{"formula": "SbRh3", "sg": "Pm-3m", "xc": "LDA", "ΔEf [eV/atom]": -0.26}